Compound; Space group; Case; Functional; Remark; Result
2H-WSe2; -; bismuth atom occupying a selenium lattice site; r2SCAN+rVV10, against HSE06's band edges; -; "acceptor transition level relative to the valence band maximum 0.30 eV; depth of the deepest CTL from the closest band edge 0.30 eV"
LiPrO2; P21/c, monoclinic; oxygen self-interstitial; DFT-HSE06; "further charges may be stable; 4f levels left out"; "trap level E_t − E_v (0/2-) 2.39 eV; trap depth E_c − E_t (0/2-) 2.56 eV"
Bi15Po2O16Cl15; Cm, monoclinic; -; HSE06+D3; -; volume per atom 19 A^3/atom
amorphous Si0.58Al0.42O1.79; -; -; r2SCAN+rVV10; a learned potential made the glass; "κ_min (Cahill-Pohl, 300 K) 1.1 W/mK; high-T Cahill-Watson-Pohl minimum thermal conductivity 1.3 W/mK; v_L 6.23 km/s; transverse speed of sound 3.69 km/s"